DFT results

Task: estimate the derived from AFQMC on cohesion (with the RPA's size correction) result for ilmenite CdSnO3 (R-3).
Answer: electron correlation contribution to the cohesive energy 1.98 eV atom⁻¹

Q: What does DFT-r2SCAN give for Zn2Si2As3Sb (C2)?
A: The ΘD (elastic) is 353.9 K.

Task: estimate the r²SCAN+rVV10 result for C12H28N6NiO6 (P-1).
Answer: elastic modulus c45 -0.6 GPa, elastic modulus c46 -0.1 GPa and elastic modulus c56 0.4 GPa

Q: What does DFT-r2SCAN give for Na2MgHfSe4 (P2/m)?
A: The theoretical direct band gap is 1.27 eV and the theoretical band gap including spin-orbit coupling is 1.14 eV.

Q: What does r²SCAN with HSE06 band edges give for the H_{i} defect in Be2SeS (I-42d) (in the growth that favours it most)?
A: The defect formation energy at the valence band maximum (q = +1) is 0.87 eV, the defect formation energy at the valence band maximum (q = 0) is 3.24 eV and the defect formation energy at the valence band maximum (q = -1) is 4.66 eV.

Q: What does DFT-r2SCAN give for Ca4Al6O13 (I-43m)?
A: The refractive index (RI) is 1.612.

Q: What does DFT-r2SCAN give for Y2O2(CO3) (C2/c)?
A: The E above hull is 0.0 meV per atom, the E_coh per atom is 6.85 eV atom⁻¹ and the density ρ is 4.62 g cm⁻³.

Task: estimate the DFT-PBEsol result for AlGaN2 (P3m1) (3 + 3 superlattice).
Answer: ΘD (elastic) 726.1 K

Q: What does DFT-HSE06 give for MgZnMn2O6 (R3)?
A: The max abs(m) in Mn atomic spheres is 2.65 μ_B.

Task: estimate the r²SCAN with HSE06 band edges result for the Si_{Al} defect in BaAl4S7 (Pmn2_1) (site 4b at 0.12 0.67 0.4).
Answer: no-phonon line energy for hole trapping by the defect in charge state 0 2.97 eV, Franck–Condon shift for hole capture at charge 0 1.46 eV, ⟨ħω⟩ (h⁺ capture, initial q = 0) 29 meV, lower-bound Huang-Rhys factor for capture of a hole by the defect with charge 0 50.3, classical energy barrier for hole capture by multiphonon emission at charge 0 0.39 eV and free-to-bound emission peak (radiative hole capture, initial q = 0) 1.51 eV

Q: What does r²SCAN+rVV10 give for Al3Te3I (Pnma) (at 600 K)?
A: The 50% quantile of the κL-weighted phonon frequency distribution for a 100 nm grain size is 52 cm^-1 and the 90% quantile of the κL-weighted phonon frequency distribution for a 100 nm grain size is 98 cm^-1.

Q: What does DFT-HSE06 give for alpha-Ge3N4 (+2.4% uniaxial strain along [11-20])?
A: The theoretical minimum direct band gap is 3.622 eV.

Q: What does DFT-r2SCAN give for Y2ScAg (Imm2)?
A: The unscreened Drude plasma energy is 2.78 eV, the smallest eigenvalue of the unscreened plasma frequency tensor is 2.32 eV, the energy of the lowest plasmon mode is 11.84 eV, the plasmonic quality factor −ε1/ε2 at 633 nm is 0.01, the αs (opaque sample) is 43 % and the visible light transmittance of a 10 nm film is 31 %.

Q: What does DFT-HSE06 give for Rb2BiMg3F12 (R-3m)?
A: The max abs(m) in Bi atomic spheres is 0.15 μ_B and the max abs(m) in F atomic spheres is 0.12 μ_B.

Task: estimate the DFT-r2SCAN result for a MnIrBe2(1 1 0) slab (Fm-3m).
Answer: surface energy γ 2.26 J m⁻²

Q: What does DFT-PBEsol give for InAl4As2Sb3 (Cm)?
A: The compression modulus is 57 GPa.